V3CoN [No. 63]
functional: r2SCAN
bulk modulus B: 239 GPa

ordered Sr0.5Ca0.5PdAs [No. 164]
functional: r2SCAN
bulk modulus B: 74 GPa

RuIrPd [No. 156]
functional: r2SCAN
bulk modulus B: 284 GPa

Ti2Ni2Cu3 [No. 12]
functional: r2SCAN
bulk modulus B: 171 GPa

Ca2VPt3Si4 [No. 115]
functional: r2SCAN
bulk modulus B: 128 GPa

ruthenium carbide [No. 216], spin-paired calculation
functional: r²SCAN+rVV10
bulk modulus B: 282 GPa

Ti16Os16Ir16Ga15Ge [No. 42]
functional: r2SCAN
bulk modulus B: 260 GPa

ordered La2ZnGa0.5Al0.5 [No. 166]
functional: r2SCAN
bulk modulus B: 50 GPa

AgLi4NBr2 [No. 166]
functional: MACE-MPA-0 (machine-learned potential)
bulk modulus B: 35 GPa

LaFeCoSi2 [I-4m2]
functional: r2SCAN
bulk modulus B: 91 GPa

Cr2CoP3 [No. 6]
functional: r2SCAN
bulk modulus B: 126 GPa

Tl2GeO3 [No. 36]
functional: r2SCAN
bulk modulus B: 19 GPa

LaIrP [No. 198]
functional: r2SCAN
bulk modulus B: 135 GPa

Ru2NbSi [No. 123]
functional: r2SCAN
bulk modulus B: 267 GPa

B2P2H7F3 [No. 1]
functional: r²SCAN+rVV10
bulk modulus B: 11 GPa

TaW4Mo [No. 11]
functional: r2SCAN
bulk modulus B: 292 GPa

Cs2AgAuTe2 [No. 187]
functional: MACE-MPA-0 (machine-learned potential)
bulk modulus B: 23 GPa

Y2RhAu [No. 123]
functional: r2SCAN
bulk modulus B: 104 GPa

Ba2LaPdO6 [Fm-3m]
functional: r2SCAN
bulk modulus B: 128 GPa

BaYAgSTe2 [No. 63]
functional: PET-OMAD-S (machine-learned potential)
bulk modulus B: 44 GPa

Rb2AgSbS4 [No. 14]
functional: r²SCAN+rVV10
bulk modulus B: 25 GPa

lithium hexafluorophosphate [No. 148]
functional: r2SCAN
bulk modulus B: 24 GPa

Sc3Ga4 [No. 71]
functional: r2SCAN
bulk modulus B: 83 GPa

MgRu4Sn6 [No. 121]
functional: r2SCAN
bulk modulus B: 122 GPa